We ran r²SCAN on ThY2 (R-3m) and found that its crystallographic density Dx is 6.99 g cm⁻³, its formation energy with respect to competing phases is 8 meV/atom, its E_coh is 4.72 eV atom⁻¹ and its density of states at the Fermi energy is 1.12 per eV per atom. When Ca3GaZn2 (P4/mmm) (+1% biaxial strain in the (100) plane, other dimensions held) is calculated with PBEsol, the lowest optical phonon frequency at Γ (imaginary shown as negative) is 82.72 cm⁻¹. We ran r²SCAN on Al3Mo2Nb4 (P-3m1) and found that its crystallographic density Dx is 7.164 g cm⁻³, its mean NN distance is 2.750 Å, its lattice parameter a is 4.549 Å, its cell parameter along the c axis is 8.334 Å and its average distance from the Al site to its first coordination shell is 2.930 Å. When Zn3O2S (Cmc21) is calculated with r2SCAN+rVV10, the ΔHf is -1.39 eV atom⁻¹. When Cs3STe2 (P-62m) is calculated with r2SCAN+rVV10, the energy above the convex hull is 41 meV/atom, the E_coh is 2.82 eV atom⁻¹, the crystallographic density Dx is 3.99 g cm⁻³ and the formation energy per atom including spin-orbit coupling is -1.080 eV atom⁻¹. When interstitial boron in dicalcium hexaborate (P2_1/c) is calculated with r2SCAN with HSE06 band edges (remark: further charges may be stable), the no. of unpaired electrons for defect charge +3 is 0.00, the no. of unpaired electrons for defect charge +1 is 0.00, the no. of unpaired electrons for defect charge -1 is 0.00, the no. of unpaired electrons for defect charge -2 is 1 and the no. of unpaired electrons for defect charge -3 is 0.00. We ran r²SCAN on Ag4Ge2MnS7 (Cc) and found that its avg. Bader charge (Ag) is 0.45 e, its avg. Bader charge (Mn) is 1.24 e, its avg. Bader charge (Ge) is 1.41 e and its avg. Bader charge (S) is -0.84 e. We ran r2SCAN+rVV10 on the (10-10) face of calcium monophosphide (P-62m) and found that its γ_surf is 1.24 J m-2. When AgVAsO6 (C2/c) is calculated with r²SCAN, the elastic modulus c46 is -2.9 GPa. When BGa2Zr6 (P-62m) is calculated with r²SCAN, the nearest-neighbour bond length d(Zr–B) is 2.51 Å and the nearest-neighbour bond length d(Zr–Ga) is 2.90 Å. When ordered LaIn0.5Al0.5 (Imm2) is calculated with r²SCAN, the mean La Bader volume is 26.6 Å^3, the mean In Bader volume is 33.5 Å^3 and the mean Al Bader volume is 28.0 Å^3. We ran r²SCAN on BiGaMg6 (Amm2) and found that its density of states at the Fermi level is 0.35 per eV per atom.